Q: What does hybrid DFT (HSE06) give for Sc10In3Te3 [P-62m]?
A: The density of states within about 0.4 eV of the Fermi energy is 0.590 states/eV per atom.